Calculated properties

1. BiZn₂VO₆ (space group #2), point defect Va_O, site multiplicity 2, Wyckoff letter i, coordinates 0.44, 0.62, 0.19: r2SCAN with HSE06 band edges zero-phonon energy for hole capture at a centre of charge +1 2.70 eV, relaxation energy for hole capture in charge state +1 1.20 eV, average phonon energy for hole capture in charge state +1 61 meV, lower bound on the HR factor for hole capture at charge +1 19.8, classical activation energy for non-radiative capture of a hole by the defect with charge +1 0.47 eV, luminescence peak if a centre of charge +1 captures a hole radiatively 1.50 eV
2. Ca2Ge7O16 (space group P-4b2), Al on Ge's site, site 4g at 0.37 0.87 0: r2SCAN with HSE06 band edges E_ZPL (electron capture, initial charge 0) 3.37 eV, Franck-Condon shift dFC for capture of an electron by a center of charge 0 1.29 eV, average phonon energy for electron capture in charge state 0 62 meV, lower-bound estimate of the Huang–Rhys parameter S for electron trapping in charge state 0 20.9, classical barrier height Eb for radiationless electron capture at defect charge 0 0.83 eV, emission peak energy for radiative electron capture in charge state 0 2.08 eV
3. 4H-carborundum, point defect Cd_C, 2b site (1/3, 2/3, 0.44): DD-RSH-CAM (remark: further charges may be stable) E_ZPL (electron capture, initial charge +2) 1.74 eV, Franck-Condon shift dFC for capture of an electron by a center of charge +2 0.24 eV, average phonon energy for electron capture in charge state +2 76 meV, lower-bound estimate of the Huang–Rhys parameter S for electron trapping in charge state +2 3.1, classical barrier height Eb for radiationless electron capture at defect charge +2 2.38 eV, emission peak energy for radiative electron capture in charge state +2 1.50 eV
4. ordered Mg₀.₅Zn₀.₅O (space group #26), point defect Li_Mg: r2SCAN with HSE06 band edges (remark: further charges may be stable) E_ZPL (electron capture, initial charge 0) 2.65 eV, Franck-Condon shift dFC for capture of an electron by a center of charge 0 0.83 eV, average phonon energy for electron capture in charge state 0 54 meV, lower-bound estimate of the Huang–Rhys parameter S for electron trapping in charge state 0 15.3, classical barrier height Eb for radiationless electron capture at defect charge 0 1.00 eV, emission peak energy for radiative electron capture in charge state 0 1.82 eV
5. MgZn₂S₃ (space group #44), point defect S_Zn: r2SCAN with HSE06 band edges zero-phonon energy for hole capture at a centre of charge -1 1.97 eV, relaxation energy for hole capture in charge state -1 0.78 eV, average phonon energy for hole capture in charge state -1 20 meV, lower bound on the HR factor for hole capture at charge -1 39.3, classical activation energy for non-radiative capture of a hole by the defect with charge -1 0.46 eV, luminescence peak if a centre of charge -1 captures a hole radiatively 1.19 eV
6. Al₅C₃N (space group #186), point defect N_Al, 2b site (1/3, 2/3, 0.89): r2SCAN with HSE06 band edges (remark: further charges may be stable) zero-phonon energy for hole capture at a centre of charge -1 1.45 eV, relaxation energy for hole capture in charge state -1 0.79 eV, average phonon energy for hole capture in charge state -1 71 meV, classical activation energy for non-radiative capture of a hole by the defect with charge -1 0.14 eV, luminescence peak if a centre of charge -1 captures a hole radiatively 0.66 eV, full width at half maximum of the emission band at 300 K for hole capture at charge -1 0.60 eV
7. HgP₂ (space group #33), point defect O_P, site 4a: 0.01 0.73 0.15: r2SCAN with HSE06 band edges E_ZPL (electron capture, initial charge 0) 1.08 eV, Franck-Condon shift dFC for capture of an electron by a center of charge 0 0.44 eV, average phonon energy for electron capture in charge state 0 28 meV, classical barrier height Eb for radiationless electron capture at defect charge 0 0.24 eV, emission peak energy for radiative electron capture in charge state 0 0.64 eV, emission FWHM at 300 K for electron capture in charge state 0 0.37 eV
8. CaYCuTeSe₂ (space group #63), point defect Vac_Te: r2SCAN+rVV10 with HSE06 band edges (remark: further charges may be stable) E_ZPL (electron capture, initial charge +2) 0.91 eV, Franck-Condon shift dFC for capture of an electron by a center of charge +2 0.45 eV, average phonon energy for electron capture in charge state +2 14 meV, lower-bound estimate of the Huang–Rhys parameter S for electron trapping in charge state +2 31.3, classical barrier height Eb for radiationless electron capture at defect charge +2 0.12 eV, emission peak energy for radiative electron capture in charge state +2 0.46 eV
9. 2H-WSe2 (space group P63/mmc), Sn on W's site: DD-RSH-CAM E_ZPL (electron capture, initial charge 0) 0.90 eV, Franck-Condon shift dFC for capture of an electron by a center of charge 0 0.06 eV, emission peak energy for radiative electron capture in charge state 0 0.85 eV, emission FWHM at 300 K for electron capture in charge state 0 0.13 eV
10. ordered ZnSe₀.₅S₀.₅ (space group #115), point defect F_S: r2SCAN with HSE06 band edges zero-phonon energy for hole capture at a centre of charge -1 1.69 eV, relaxation energy for hole capture in charge state -1 0.71 eV, average phonon energy for hole capture in charge state -1 23 meV, classical activation energy for non-radiative capture of a hole by the defect with charge -1 0.34 eV, luminescence peak if a centre of charge -1 captures a hole radiatively 0.98 eV, full width at half maximum of the emission band at 300 K for hole capture at charge -1 0.46 eV
11. LaAsO4 (space group I41/a), F on O's site: r2SCAN with HSE06 band edges zero-phonon energy for hole capture at a centre of charge -1 3.19 eV, relaxation energy for hole capture in charge state -1 1.27 eV, average phonon energy for hole capture in charge state -1 62 meV, lower bound on the HR factor for hole capture at charge -1 20.5, classical activation energy for non-radiative capture of a hole by the defect with charge -1 0.72 eV, luminescence peak if a centre of charge -1 captures a hole radiatively 1.91 eV
12. SrSc2F8 (space group C2/m), interstitial Sc: r2SCAN with HSE06 band edges zero-phonon energy for hole capture at a centre of charge +2 5.99 eV, relaxation energy for hole capture in charge state +2 2.01 eV, average phonon energy for hole capture in charge state +2 50 meV, lower bound on the HR factor for hole capture at charge +2 40.6, luminescence peak if a centre of charge +2 captures a hole radiatively 3.98 eV
13. Mg₃WN₄ (space group #31), point defect Pr_Mg, site 2a: 0 0.16 0: r2SCAN with HSE06 band edges zero-phonon energy for hole capture at a centre of charge 0 3.75 eV, relaxation energy for hole capture in charge state 0 0.55 eV, average phonon energy for hole capture in charge state 0 70 meV, lower bound on the HR factor for hole capture at charge 0 7.9, classical activation energy for non-radiative capture of a hole by the defect with charge 0 4.65 eV, luminescence peak if a centre of charge 0 captures a hole radiatively 3.20 eV
14. V₂O₃(SeO₃)₂ (space group #14), point defect Mo_V, site multiplicity 4, Wyckoff letter e, coordinates 0.04 0.17 0.43: r2SCAN+rVV10 with HSE06 band edges zero-phonon energy for hole capture at a centre of charge 0 2.44 eV, average phonon energy for hole capture in charge state 0 85 meV, luminescence peak if a centre of charge 0 captures a hole radiatively 2.01 eV
15. LuBi(BO₃)₂ (space group #148), point defect Bi_Lu: r2SCAN with HSE06 band edges (remark: further charges may be stable) zero-phonon energy for hole capture at a centre of charge -4 3.61 eV, relaxation energy for hole capture in charge state -4 1.52 eV, average phonon energy for hole capture in charge state -4 31 meV, classical activation energy for non-radiative capture of a hole by the defect with charge -4 0.72 eV, luminescence peak if a centre of charge -4 captures a hole radiatively 2.09 eV, full width at half maximum of the emission band at 300 K for hole capture at charge -4 0.70 eV
16. trigonal antimony(III) iodide, point defect Al_Sb: r2SCAN+rVV10 with HSE06 band edges (remark: further charges may be stable) zero-phonon energy for hole capture at a centre of charge -1 2.33 eV, relaxation energy for hole capture in charge state -1 0.54 eV, average phonon energy for hole capture in charge state -1 14 meV, lower bound on the HR factor for hole capture at charge -1 39.7, classical activation energy for non-radiative capture of a hole by the defect with charge -1 1.49 eV, luminescence peak if a centre of charge -1 captures a hole radiatively 1.79 eV